Crystal & Space group & Method & Result \\
\hline
AuSe2 & P21/m & DFT-r2SCAN & N(EF) with SOC 0.04 per eV per atom \\
Rh2CuSb & I4/mmm & DFT-r2SCAN & N(EF) with SOC 0.32 per eV per atom \\
Sn4InSr2 & P2_1/m & DFT-r2SCAN & N(EF) with SOC 0.39 per eV per atom \\
Pd5SbP & P4/mmm & DFT-r2SCAN & N(EF) with SOC 0.55 per eV per atom \\
URb2Sb3O12 & R-3m & DFT-r2SCAN & N(EF) with SOC 0.44 per eV per atom \\
Rb2LaPaS4 & P2/m & r2SCAN+rVV10 & N(EF) with SOC 0.50 per eV per atom \\
AuBa4 & Pm-3m & DFT-r2SCAN & N(EF) with SOC 0.67 per eV per atom \\
CaInGaBi & Pmmm & r2SCAN+rVV10 & N(EF) with SOC 0.41 per eV per atom \\
PaSnS4 & C2/m & r2SCAN+rVV10 & N(EF) with SOC 0.47 per eV per atom \\
Zn8Au6Ge & R-3 & DFT-r2SCAN & N(EF) with SOC 0.24 per eV per atom \\
SnIn4AgSe8 & R3m & r2SCAN+rVV10 & N(EF) with SOC 0.18 per eV per atom \\
In2IrMg & Cmcm & DFT-r2SCAN & N(EF) with SOC 0.36 per eV per atom \\
CrRhPt2 & I4/mmm & DFT-r2SCAN & N(EF) with SOC 1.06 per eV per atom; E_coh with spin-orbit coupling 5.02 eV atom⁻¹ \\
Sn4ZnAg3Ca2 & P-4m2 & DFT-r2SCAN & N(EF) with SOC 0.30 per eV per atom \\
HfAg2TlCl8 & P-1 & r2SCAN+rVV10 & N(EF) with SOC 0.18 per eV per atom \\
Pt9Y2Ca & R-3m & DFT-r2SCAN & N(EF) with SOC 0.71 per eV per atom; E_coh with spin-orbit coupling 5.63 eV atom⁻¹ \\
Sr3Sb5 & P-1 & r2SCAN+rVV10 & N(EF) with SOC 0.33 per eV per atom \\
Au4PtMg5 & P4/mmm & DFT-r2SCAN & N(EF) with SOC 0.28 per eV per atom \\
Nb2Ru3Ir3 & Pmmm & DFT-r2SCAN & N(EF) with SOC 0.80 per eV per atom; E_coh with spin-orbit coupling 6.73 eV atom⁻¹ \\
Sn2SbSe6 & C2/m & r2SCAN+rVV10 & N(EF) with SOC 0.20 per eV per atom \\
Ta5N6 & P6_3/mcm & DFT-r2SCAN & N(EF) with SOC 0.36 per eV per atom; E_coh with spin-orbit coupling 7.33 eV atom⁻¹ \\
Ga3Nb3Ti7Sb3 & P-62m & DFT-r2SCAN & N(EF) with SOC 0.61 per eV per atom \\
HfScMgS4 & Imma & DFT-r2SCAN & N(EF) with SOC 0.37 per eV per atom; E_coh with spin-orbit coupling 5.22 eV atom⁻¹ \\
Hf4PN3 & P63/mmc & DFT-r2SCAN & N(EF) with SOC 0.17 per eV per atom; E_coh with spin-orbit coupling 6.93 eV atom⁻¹ \\